When Sc4CuAl12 intermetallic [Im-3m] is calculated with DFT-r2SCAN, the interband imaginary permittivity ε″ at 0.5 eV is 70, the interband imaginary permittivity ε″ at 0.75 eV is 63, the interband imaginary permittivity ε″ at 1 eV is 37, the interband imaginary permittivity ε″ at 1.25 eV is 27, the interband imaginary permittivity ε″ at 1.5 eV is 33 and the interband imaginary permittivity ε″ at 2 eV is 31.
We ran DFT-r2SCAN on the hafnium molybdenum oxide HfMo2O6 [P2_1/c] and found that its volume per atom is 11 Å³ per atom.
When the potassium terbium protactinium sulfide K3Tb3PaS8 [R-3m] is calculated with r2SCAN+rVV10 shifted to the HSE06 gap (remark: 4f levels left out), the calculated absorption onset relative to the band gap is 0.20 eV, the direct absorption onset at α = 10 μm⁻¹ is 4.62 eV, the absorption coefficient at 589 nm from direct transitions is 3.9 per μm and the ideal solar conversion efficiency of a 0.5 micron thick PV cell without phonon-assisted absorption is 16.9 %.
We ran r2SCAN+rVV10 on NbSiOx glass (Nb:Si = 55:45) (remark: a learned potential made the glass; the cells have voids) and found that its harmonic c_V at 500 K is 0.683 J g⁻¹ K⁻¹ and its harmonic c_V at 600 K is 0.717 J g⁻¹ K⁻¹.
We ran DFT-r2SCAN on the rubidium rhodium fluoride Rb2RhF6 [P-3m1] and found that its vib. free energy (50 K) is 42 meV per atom, its vib. free energy (100 K) is 38 meV per atom, its vib. free energy (200 K) is 20 meV per atom, its vib. free energy (298 K) is -8 meV per atom, its vib. free energy (600 K) is -134 meV per atom and its vib. free energy (1000 K) is -359 meV per atom.
We ran DFT-r2SCAN on MgZr12Al3 intermetallic [Im-3m] and found that its magnetic moment per atom is 0.0 μB/atom.
When the calcium mercury iodide CaHgI2 [R-3m] is calculated with PET-OMat-S (machine-learned potential) (remark: without LO-TO splitting), the maximum zone-center phonon frequency (no LO-TO splitting) is 204 1/cm.
When the sodium aluminum telluride NaAlTe2 [I4/mcm] is calculated with r2SCAN+rVV10, the Na-site V_zz is 0.33 ×10²¹ V/m², the electric field gradient asymmetry η at the sodium nucleus is 0.00, the Na quadrupolar coupling constant C_Q (absolute value) is 0.822 MHz, the highest NQR transition frequency for Na is 0.411 MHz, the Al-site V_zz is -0.42 ×10²¹ V/m² and the electric field gradient asymmetry η at the aluminum nucleus is 0.00.
When a self-trapped hole polaron in Cd4S2SeTe [I-42m] is calculated with r2SCAN+rVV10 (remark: no self-trapped carrier was found), the energy gain upon self-trapping is 0.00 eV.
We ran DFT-r2SCAN on the magnesium cadmium carbide MgCdC3 [P2/m] (1/1 superlattice) and found that its average nearest-neighbor distance around Mg (CN = 6) is 2.492 Å and its average nearest-neighbor distance around Cd (CN = 6) is 2.497 Å.
When Cs2CaMn2Te4 [C2/m] is calculated with optB88-vdW (remark: doubtful: it includes the strain energy of another functional's geometry), the enthalpy of formation is -1.0 eV per atom.
We ran r2SCAN+rVV10 with HSE06 band edges on H_i in gallium aluminum antimonide Ga7AlSb8 [F-43m] (optimal growth conditions for forming the defect) and found that its formation energy at the VBM for charge state +1 is 1.70 eV and its formation energy at the VBM for charge state -1 is 2.34 eV.
When the cadmium zirconium tungsten oxide CdZrWO6 [P4_2nm] is calculated with DFT-r2SCAN, the volume per atom is 13 Å³ per atom.
When NaSTeY [R3m] is calculated with r2SCAN+rVV10, the convex hull distance ΔE_hull is 41 meV per atom, the cohesive energy of the solid is 4.59 eV per atom, the theoretical density is 4.26 g/cm3 and the heat of formation with spin-orbit effects included is -1.822 eV per atom.
When Nd4Cd15S21 [P31m] is calculated with r2SCAN with the gap of HSE06, with independent particles, the imaginary part of the film's refractive index at 193 nm is 1.32 and the film n at 193 nm is 2.47.
When wolframite-type scandium niobate is calculated with G0W0+BSE, the ground-state direct-exciton binding energy is 0.656 eV, the E_X (lowest bright state) is 4.766 eV and the refractive index n at 589 nm with electron-hole interaction is 2.336.